Computed values

Formula, Symmetry, Case, Functional, Remark, Theoretical VBM–CBM gap [eV], observed
ilmenite-type NaNbO3, R-3, -, HSE06+D3, -, 5.79, NaNbO3 (Pbcm): band gap = 3.4 eV (photoconductivity)
HfNbCrN₃, "C2/m, monoclinic", -, HISS, not the ground state, 0.00, -
ZnSnAsP, I212121, +1.2% uniaxial strain along [100], r2SCAN, -, 0.71, -
Sr₂ZnO₂Br₂, "I4/mmm, tetragonal", -, HSE06, -, 3.25, -